## Ta$_6$CrRh in No. 139
DFT (r2SCAN) results
5d-projected electron count per Ta site in the occupied bands: 4.0
mean energy of the filled tantalum 5d states measured from the Fermi level: -2.19 eV
3d-projected electron count per Cr site in the occupied bands: 5.3
mean energy of the filled chromium 3d states measured from the Fermi level: -1.35 eV
4d-projected electron count per Rh site in the occupied bands: 8.1
mean energy of the filled rhodium 4d states measured from the Fermi level: -3.81 eV

## CaGa$_2$Ge in No. 62
DFT (r2SCAN) results
4p-projected electron count per Ge site in the occupied bands: 2.9
mean energy of the filled germanium 4p states measured from the Fermi level: -3.70 eV

## Sc$_3$Zn$_4$Ge$_4$ in No. 12
DFT (r2SCAN) results
3d-projected electron count per Sc site in the occupied bands: 2.0
mean energy of the filled scandium 3d states measured from the Fermi level: -2.16 eV
3d-projected electron count per Zn site in the occupied bands: 9.9
mean energy of the filled zinc 3d states measured from the Fermi level: -8.24 eV
4s-projected electron count per Ge site in the occupied bands: 1.5
mean energy of the filled germanium 4s states measured from the Fermi level: -9.54 eV

## RbNaMnI$_4$ in No. 11
r2SCAN+U+rVV10 results
4p-projected electron count per Rb site in the occupied bands: 6.0
DOS-weighted average of E − E$_{VBM}$ over occupied Rb 4p states: -10.26 eV
3d-projected electron count per Mn site in the occupied bands: 5.3
DOS-weighted average of E − E$_{VBM}$ over occupied Mn 3d states: -3.60 eV
5p-projected electron count per I site in the occupied bands: 5.6
DOS-weighted average of E − E$_{VBM}$ over occupied I 5p states: -1.43 eV

## Ca$_2$Fe$_2$Si$_5$O$_{14}$(OH) in No. 2
r2SCAN+U results
2p-projected electron count per O site in the occupied bands: 5.2
DOS-weighted average of E − E$_{VBM}$ over occupied O 2p states: -4.83 eV

## FeNiIrZn in No. 119
DFT (r2SCAN) results
3d-projected electron count per Zn site in the occupied bands: 9.9
mean energy of the filled zinc 3d states measured from the Fermi level: -7.37 eV

## ScMn$_4$Si$_2$ in No. 65
DFT (r2SCAN) results
3d-projected electron count per Sc site in the occupied bands: 1.9
mean energy of the filled scandium 3d states measured from the Fermi level: -2.31 eV
3d-projected electron count per Mn site in the occupied bands: 5.7
mean energy of the filled manganese 3d states measured from the Fermi level: -2.87 eV
3p-projected electron count per Si site in the occupied bands: 3.3
mean energy of the filled silicon 3p states measured from the Fermi level: -3.77 eV

## MgZr$_2$Al$_2$ in No. 127
DFT (r2SCAN) results
4d-projected electron count per Zr site in the occupied bands: 3.3
mean energy of the filled zirconium 4d states measured from the Fermi level: -1.69 eV
3p-projected electron count per Al site in the occupied bands: 2.6
mean energy of the filled aluminum 3p states measured from the Fermi level: -2.41 eV

## Na$_{11}$Li$_5$Ba$_{14}$N$_6$ in No. 216
DFT (r2SCAN) results
5p-projected electron count per Ba site in the occupied bands: 6.0
mean energy of the filled barium 5p states measured from the Fermi level: -13.89 eV
2p-projected electron count per N site in the occupied bands: 4.7
mean energy of the filled nitrogen 2p states measured from the Fermi level: -1.88 eV

## Gd$_4$Si$_2$O$_7$S$_3$ in No. 141
DFT (r2SCAN) results
2p-projected electron count per O site in the occupied bands: 5.0
DOS-weighted average of E − E$_{VBM}$ over occupied O 2p states: -4.56 eV
3p-projected electron count per S site in the occupied bands: 4.8
DOS-weighted average of E − E$_{VBM}$ over occupied S 3p states: -1.61 eV

## LuRh3B in Pm-3m
DFT (r2SCAN) results
5d-projected electron count per Lu site in the occupied bands: 1.9
mean energy of the filled lutetium 5d states measured from the Fermi level: -2.72 eV
4f-projected electron count per Lu site in the occupied bands: 14
mean energy of the filled lutetium 4f states measured from the Fermi level: -4.09 eV
4d-projected electron count per Rh site in the occupied bands: 8.3
mean energy of the filled rhodium 4d states measured from the Fermi level: -2.64 eV

## VSi$_2$O$_6$ in No. 61
r2SCAN+U results
3d-projected electron count per V site in the occupied bands: 2.9
DOS-weighted average of E − E$_{VBM}$ over occupied V 3d states: -3.71 eV
3p-projected electron count per Si site in the occupied bands: 0.9
DOS-weighted average of E − E$_{VBM}$ over occupied Si 3p states: -5.84 eV
2p-projected electron count per O site in the occupied bands: 5.1
DOS-weighted average of E − E$_{VBM}$ over occupied O 2p states: -4.08 eV

## C$_{15}$H$_{15}$BF$_4$N$_2$ in No. 4
r2SCAN+rVV10 results
2p-projected electron count per N site in the occupied bands: 3.2
DOS-weighted average of E − E$_{VBM}$ over occupied N 2p states: -5.23 eV
2p-projected electron count per F site in the occupied bands: 5.6
DOS-weighted average of E − E$_{VBM}$ over occupied F 2p states: -4.12 eV

## Sn$_6$SbTe$_3$S$_2$ in No. 12
r2SCAN+rVV10 results
5s-projected electron count per Sn site in the occupied bands: 1.8
mean energy of the filled tin 5s states measured from the Fermi level: -6.29 eV
5p-projected electron count per Sn site in the occupied bands: 1.9
5s-projected electron count per Sb site in the occupied bands: 1.6
mean energy of the filled antimony 5s states measured from the Fermi level: -9.36 eV
5p-projected electron count per Sb site in the occupied bands: 3.5

## Mg2Pt3Zn in Cmmm
DFT (r2SCAN) results
5d-projected electron count per Pt site in the occupied bands: 9.4
mean energy of the filled platinum 5d states measured from the Fermi level: -3.30 eV
3d-projected electron count per Zn site in the occupied bands: 10
mean energy of the filled zinc 3d states measured from the Fermi level: -7.33 eV

## MgRh2Sn4 in R-3m
DFT (r2SCAN) results
4d-projected electron count per Rh site in the occupied bands: 8.6
mean energy of the filled rhodium 4d states measured from the Fermi level: -2.62 eV
5s-projected electron count per Sn site in the occupied bands: 1.4
mean energy of the filled tin 5s states measured from the Fermi level: -7.55 eV
5p-projected electron count per Sn site in the occupied bands: 2.7
mean energy of the filled tin 5p states measured from the Fermi level: -3.14 eV

## Tl$_3$U$_3$ZrS$_8$ in No. 166
r2SCAN+rVV10 results
4d-projected electron count per Zr site in the occupied bands: 2.6
3p-projected electron count per S site in the occupied bands: 4.5
mean energy of the filled sulfur 3p states measured from the Fermi level: -4.04 eV

## SrCaCu in No. 12
DFT (r2SCAN) results
3d-projected electron count per Cu site in the occupied bands: 9.9
mean energy of the filled copper 3d states measured from the Fermi level: -2.95 eV

## Hg$_2$AsCl$_2$ in No. 12
r2SCAN+rVV10 results
5d-projected electron count per Hg site in the occupied bands: 9.9
DOS-weighted average of E − E$_{VBM}$ over occupied Hg 5d states: -5.94 eV
4s-projected electron count per As site in the occupied bands: 1.7
DOS-weighted average of E − E$_{VBM}$ over occupied As 4s states: -10.85 eV
4p-projected electron count per As site in the occupied bands: 3.8
DOS-weighted average of E − E$_{VBM}$ over occupied As 4p states: -2.87 eV

## RbKHgF$_6$ in No. 156
DFT (r2SCAN) results
2p-projected electron count per F site in the occupied bands: 5.6
DOS-weighted average of E − E$_{VBM}$ over occupied F 2p states: -1.76 eV

## TiCu$_4$ZnAl$_2$ in No. 141
DFT (r2SCAN) results
3p-projected electron count per Al site in the occupied bands: 3.0
mean energy of the filled aluminum 3p states measured from the Fermi level: -3.72 eV

## Sc2AuC in P63/mmc
DFT (r2SCAN) results
3d-projected electron count per Sc site in the occupied bands: 1.8
5d-projected electron count per Au site in the occupied bands: 9.7
mean energy of the filled gold 5d states measured from the Fermi level: -5.03 eV
2p-projected electron count per C site in the occupied bands: 3.5
mean energy of the filled carbon 2p states measured from the Fermi level: -2.27 eV

## K$_3$VS$_4$ in No. 62
r2SCAN+rVV10 results
3p-projected electron count per K site in the occupied bands: 6.0
DOS-weighted average of E − E$_{VBM}$ over occupied K 3p states: -12.90 eV
3d-projected electron count per V site in the occupied bands: 3.7
DOS-weighted average of E − E$_{VBM}$ over occupied V 3d states: -2.20 eV
3p-projected electron count per S site in the occupied bands: 4.8
DOS-weighted average of E − E$_{VBM}$ over occupied S 3p states: -1.62 eV

## CrPd3 in I4/mmm
DFT (r2SCAN) results
3d-projected electron count per Cr site in the occupied bands: 4.8
mean energy of the filled chromium 3d states measured from the Fermi level: -1.83 eV
4d-projected electron count per Pd site in the occupied bands: 9.3
mean energy of the filled palladium 4d states measured from the Fermi level: -2.80 eV